At the PBEsol level, Ag₃PSe₄ (space group No. 215) shows a unit cell volume of 194.8 Å³ and a number of atoms in the cell of 8.
According to PET-MAD-S 1.6 (machine-learned potential), AgIn₂GaF₆ (space group No. 164) has a unit cell volume (10 atoms) of 186.4 Å³.
According to r²SCAN, Cd₄SeO₃ (space group No. 215) has a unit cell volume (8 atoms) of 152.0 Å³ and a volume per atom of 19.00 Å³.
According to PBE, Mo₅P₄ (space group No. 87) has a unit cell volume of 283.9 Å³ and a number of atoms in the cell of 18.